{"formula": "tetragonal ZnCuTeF", "sg": "P4/nmm", "xc": "r²SCAN", "unit-cell volume [Å³]": 130.8, "number of formula units Z": 2}
{"formula": "orthorhombic Ru3WNi2Cu2Al8", "sg": "Fmmm", "xc": "GGA-PBEsol", "unit-cell volume (Z = 4) [Å³]": 836.9}